First-principles data

## LaYPd4 in Cmcm
r²SCAN, harmonic, at constant volume results
harmonic heat capacity C$_V$ at 298 K (r2SCAN): 145.2 J/(mol K)

## YMg$_2$ in Fd$\bar{3}$m
r²SCAN, harmonic, at constant volume results
harmonic heat capacity C$_V$ at 298 K (r2SCAN): 70.5 J/(mol K)

## Sc$_2$Ti$_5$Ge$_2$N$_{10}$ in P$\bar{3}$m1
r²SCAN+rVV10, harmonic, at constant volume results
harmonic heat capacity C$_V$ at 298 K (r2SCAN): 336 J/(mol K)

## Ca3GeN in Pm-3m
r²SCAN, harmonic, at constant volume results
harmonic heat capacity C$_V$ at 298 K (r2SCAN): 113.5 J/(mol K)